r2SCAN+U predicts that Mg4Mn9O13 [R3m, #160] has an electron effective mass in the ab plane of 0.35 m_0 and an effective mass of electrons along the crystallographic c axis of 3.7 m_0.

r2SCAN+rVV10 predicts that KCaBr3 (potassium calcium bromide) [Pnma, #62] has an a-axis electron effective mass of 0.33 m_0, an electron mass parallel to the b-axis of 0.39 m_0 and an effective mass of electrons along the crystallographic c axis of 0.40 m_0.

DFT-r2SCAN gives BiVO4 [Pbcn] an a-axis electron effective mass of 0.87 m_0, an effective mass of electrons along the crystallographic c axis of 1.8 m_0 and an electron mass parallel to the b-axis of 42 m_0.

r2SCAN+rVV10 gives Fr3NbTeS3 [R3m, #160] an electron effective mass in the ab plane of 1.5 m_0 and an effective mass of electrons along the crystallographic c axis of 0.93 m_0.